Calculated properties

Q: What does DFT-PBEsol give for In3AlGaP2As3 (Pm)?
A: The conventional cell volume is 497.7 Å³, the number of atoms in the cell is 20 and the volume per atom is 24.88 Å³.

Q: What does DFT-r2SCAN give for TlGeSe3 (P-1)?
A: The conventional cell volume (10 atoms) is 301.5 Å³.

Task: estimate the MACE-MPA-0 (machine-learned potential) result for BeHgS2 (Cm).
Answer: conventional cell volume (16 atoms) 313.8 Å³ and volume per atom 19.61 Å³

Task: estimate the r2SCAN+rVV10 result for CaBa2As2 (Cmcm).
Answer: conventional cell volume (20 atoms) 702.2 Å³

Q: What does DFT-PBEsol give for NbScBa2O6 (P4/mmm)?
A: The conventional cell volume is 138.4 Å³ and the number of atoms in the cell is 10.

Task: estimate the PW91 result for alpha-GeTe (R3m).
Answer: conventional cell volume (hexagonal axes) 167.9 Å³ and number of atoms in the cell 6

Q: What does DFT-r2SCAN give for Cr12Ti12C5 (F-43m)?
A: The conventional cell volume (Z = 4) is 1559 Å³.

Task: estimate the DFT-r2SCAN result for NbCuO4 (C2/m).
Answer: conventional cell volume (24 atoms) 295.4 Å³

Q: What does MS-PBEl give for Pb3CdSn2Te6 (Amm2)?
A: The conventional cell volume is 783.1 Å³ and the number of atoms in the cell is 24.

Q: What does DFT-r2SCAN give for Ca9Pd (Pnma)?
A: The conventional cell volume is 1556 Å³, the number of formula units Z is 4 and the volume per atom is 38.89 Å³.

Task: estimate the r2SCAN+rVV10 result for SnNiF8 (P-1).
Answer: conventional cell volume 361.8 Å³ and number of atoms in the cell 30

Q: What does DFT-r2SCAN give for Ga2ZnY9 (Cmmm)?
A: The conventional cell volume is 681.4 Å³ and the number of formula units Z is 2.